DFT results

With HSEsol, we obtain for Al3RuHf2 [P63/mmc] a unit cell volume of 196.7 Å³, a number of atoms in the cell of 12 and a volume per atom of 16.39 Å³. With PBEsol, we obtain for In2Ir [I4/mcm] a unit cell volume (Z = 4) of 235.6 Å³. Calculations on PtCuPd4Fe2 [Cmmm] with HSE06 yield a unit cell volume (16 atoms) of 227.9 Å³ and a volume per atom of 14.24 Å³. Calculations on LuAlN2 [I41/amd] with PBE yield a unit cell volume of 180.4 Å³ and a number of atoms in the cell of 16. Calculations on vacancy-ordered double perovskite PbRb2Cl6 with PBE yield a unit cell volume (36 atoms) of 1179 Å³ and a volume per atom of 32.76 Å³. Calculations on Sn3SiO8 [C222] with rigid-ion Morse (force field) yield a unit cell volume (24 atoms) of 290.6 Å³. Calculations on CuInRb2Cl6 [Fm-3m] with r²SCAN yield a unit cell volume of 1029 Å³ and a number of formula units Z of 4. Calculations on NiCr4V5 [P4/mmm] with PET-OMAD-S (machine-learned potential) yield a unit cell volume of 118.8 Å³ and a number of atoms in the cell of 10. Calculations on Ca2Ir4ZnSi3 [P-4m2] with r²SCAN yield a unit cell volume of 168.8 Å³ and a number of atoms in the cell of 10. Calculations on CeRb2Cl6 [P-3m1] with r²SCAN+rVV10 yield a unit cell volume (9 atoms) of 267.0 Å³. Calculations on Au12La [I4/mmm] with r²SCAN yield a unit cell volume of 503.1 Å³ and a number of formula units Z of 2. Calculations on YLi3As2 [P-3m1] with PBEsol yield a unit cell volume of 101.8 Å³ and a number of formula units Z of 1.